Calculated properties

Q: What does r2SCAN+rVV10 give for ErCl3 [Pnnm]?
A: The pressure derivative of the average refractive index (dn/dP) is 29.63 10⁻³ per GPa, the maximum stress-optic coefficient is 8.40 per TPa, the max. AOFM for longitudinal acoustic waves is 23.81 10⁻¹⁵ s³/kg and the maximum Brillouin figure of merit n⁷p²/(ρv) is 321 10⁻⁹ m² s/kg.